* CoFeRh$_{4}$S$_{8}$ (No. 216): r²SCAN mean electron mass 0.99 electron masses
* Cu4TeSeS2 (I-4): r²SCAN resistivity times mean free path along worst axis 14.9 ×10⁻¹⁶ Ω m²